Computed values

[r²SCAN+U+rVV10] FeF₆ in C2/c: Fe-site Vzz = -5.95 ×10²¹ V/m², quadrupole asymmetry parameter for iron = 0.44
[r2SCAN] K₃CeF₈ in Pm-3m: K 3p orbital occupancy per atom = 6.0, K 3p-band center vs. EF (occupied states) = -8.97 eV, Ce 5d orbital occupancy per atom = 1.1, Ce 5d-band center vs. EF (occupied states) = -2.12 eV, Ce 4f orbital occupancy per atom = 0.8, Ce 4f-band center vs. EF (occupied states) = -1.07 eV
[AMSET without the carriers' screening of phonons (r²SCAN's bands fitted to HSE06's, with spin-orbit coupling)] Sr₃ThSe₇ in Imm2: AMSET-calculated hole mobility μh at 600 K = 2 cm² V⁻¹ s⁻¹, peak thermoelectric power factor (PF) for holes calculated with AMSET at 600 K = 2.3 μW/(cm K²), thermoelectric power from AMSET for 10¹⁹ holes/cm³ at 600 K = 444 uV/K, peak p-type ZT at 600 K with an assumed lattice thermal conductivity = 0.13, AMSET hole mobility along the second-best axis at 600 K = 2 cm² V⁻¹ s⁻¹, hole POP scattering rate at 600 K (undoped crystal) = 533.6 per ps
[r2SCAN] Sr₂CeIrO₆ in P2₁/c (remark: may be too low, without LO-TO splitting): phonon cut-off frequency ν_max = 703 cm^-1